Simulation summary

Calculations on BaAl2Te2Se2 [Cccm] (at 600 K) with r²SCAN+rVV10 yield a lattice thermal conductivity along the a axis of 1.2 W/(m K), a lattice thermal conductivity along the b axis of 0.57 W/(m K) and a lattice thermal conductivity along [001] of 0.55 W/(m K).
Calculations on YPaSe₄ [C2/m, No. 12] (T = 600 K) with r²SCAN+rVV10 yield a lattice thermal conductivity along the a axis of 1.5 W/(m K), a lattice thermal conductivity along the b axis of 4.3 W/(m K) and a lattice thermal conductivity along [001] of 3.8 W/(m K).
With r²SCAN, we obtain for uranium nitride chloride (UNCl) [P4/nmm, No. 129] (T = 600 K) a lattice thermal conductivity along the a axis of 4.2 W/(m K), a lattice thermal conductivity along the b axis of 4.2 W/(m K) and a lattice thermal conductivity along [001] of 0.44 W/(m K).
Calculations on geikielite (MgTiO3) [R-3] (at 600 K) with r²SCAN yield a lattice thermal conductivity along the a axis of 6.1 W/(m K), a lattice thermal conductivity along the b axis of 6.1 W/(m K) and a lattice thermal conductivity along [001] of 5.5 W/(m K).